Calculated properties

At the r2SCAN+rVV10 level, La2O2Se in P-3m1, no. 164 shows a magnetic moment of 0.00 μB per formula unit.
According to r2SCAN+rVV10, Ra(NO3)2 in Pnma has a magnetic moment per formula unit of 0.00 μB.
At the r²SCAN level, SrGaGe in P6_3/mmc, no. 194 shows a net moment per formula unit of 0.00 μB.
According to r²SCAN, LiCuMn3Se4 in P-43m, no. 215 has a net moment per formula unit of 0.00 μB.
At the r²SCAN level, TiV2O7 in Pa-3, no. 205 shows a net moment of 0.00 μB/formula unit.
At the HSE06 level, rock-salt NiO shows a net moment of 0.00 μB/formula unit.
According to r2SCAN+rVV10, TlBiPo2 in Fd-3m, no. 227 has a magnetic moment of 0.00 μB per formula unit.
According to r2SCAN+rVV10, Ca4CoO6 in R-3c, no. 167 (remark: the magnetic order is undecided) has a magnetic moment per formula unit of 0.00 μB.
At the r²SCAN level, B2 CuZn shows a net moment of 0.00 μB/formula unit.
At the r²SCAN level, Ga2TaO5 in P2_1/c, no. 14 shows a magnetic moment of 0.00 μB per formula unit.
According to revPBE, RuCo in R-3m, no. 166 has a net magnetic moment of 0.00 μB per formula unit.
According to r²SCAN, BaAl(BO3)F2 in P-62c, no. 190 has a total spin moment per formula unit of 0.00 μB.
At the r²SCAN level, KY2CuTe4 in Cmcm, no. 63 shows a total magnetic moment per formula unit of 0.00 μB.
At the r2SCAN+rVV10 level, CrSbS3 in Pnma shows a total spin moment of 3.0 μB/formula unit.
At the r2SCAN+U level, Mn3V2O8 in Cmce, no. 64 (remark: the magnetic order is undecided) shows a total magnetic moment of 5.00 μB per formula unit.
According to PBEsol, ScAlCO in R-3m has a magnetic moment of 0.00 μB/formula unit.
At the PBE+U level, Ca3Gd4Pt4Sn13 in P4/m, no. 83 (remark: another spin order may be lower) shows a total magnetic moment of 28.82 μB/formula unit.
According to r2SCAN+rVV10, half-Heusler ScPdSb has a magnetic moment of 0.00 μB/formula unit.
At the r2SCAN+U+rVV10 level, Cr(BF4)2 in P4_2/m, no. 84 shows a magnetic moment of 0.00 μB per formula unit.
According to r²SCAN, RbU2O6 in Cmcm, no. 63 has a magnetic moment per formula unit of 0.00 μB.
According to r2SCAN+rVV10, Sr2ICl3 in Pn-3m, no. 224 has a total spin moment of 0.00 μB per formula unit.
According to r²SCAN, LuAcWO6 in P6_322, no. 182 has a total magnetic moment per formula unit of 0.00 μB.
At the PBE level, Y4In3Sn in Im-3m shows a total magnetic moment per formula unit of 0.00 Bohr magnetons.
At the r2SCAN+rVV10 level, GeAs2S5 in P63/mmc shows a total spin moment of 0.00 μB/formula unit.
At the PBE level, PrOsSi3 in I4mm (remark: 4f moments left out) shows a magnetic moment per formula unit of 0.00 μB.
According to HSEsol, CeOs4P12 in Im-3, no. 204 (remark: in its own antiferromagnetic order) has a total magnetic moment per formula unit of 0.00 Bohr magnetons.
At the HSE06 level, Mg3Ga4O9 in P-1, no. 2 shows a magnetic moment of 0.00 μB/formula unit.
At the LDA level, La3Te2S in P-3m1, no. 164 shows a total magnetic moment per formula unit of 0.00 μB.
According to r²SCAN, Y2AlSi2 in Immm, no. 71 has a magnetic moment of 0.00 μB per formula unit.
At the r²SCAN level, YRhPt2 in P4/mmm, no. 123 shows a total spin moment of 0.00 μB per formula unit.
At the r2SCAN+rVV10 level, CdCoTe2 in Pmc2_1, no. 26 shows a total magnetic moment per formula unit of 0.00 μB.
At the LDA level, MnCu4ZnAl2 in P4/mmm, no. 123 (remark: another spin order may be lower) shows a total magnetic moment of 2.95 μB/formula unit.